First-principles data

According to r2SCAN0, AlAsO4 (P3_121) has a cell volume (Z = 3) of 246.1 Å³. At the PBE level, Cl2CuNa (P3m1) shows a cell volume of 97.27 Å³ and a number of atoms in the cell of 4. According to r²SCAN, GaIn4N6Sc (C2/m) has a cell volume of 285.6 Å³ and a number of atoms in the cell of 24. At the r2SCAN+rVV10 level, Na2(BH4)Cl (I41/a) shows a cell volume (32 atoms) of 378.6 Å³.